First-principles data

[PET-OMAD-S (machine-learned potential)] half-Heusler TiRhSb: volume of the unit cell (12 atoms) = 223.2 Å³
[r²SCAN] Mg2HgZnS4 (I-42m): unit cell volume = 361.3 Å³, number of formula units Z = 2
[r²SCAN] Ta2Cr3Al (R-3m): cell volume (hexagonal axes) = 251.6 Å³, number of formula units Z = 3
[GGA-PBEsol] TbSc4 (Fmmm): unit-cell volume (Z = 4) = 488.1 Å³, volume per atom = 24.41 Å³